Computed values

When YbAgS2 in I41/amd is calculated with r²SCAN+rVV10, the states at Fermi level is 0.95 per eV per atom.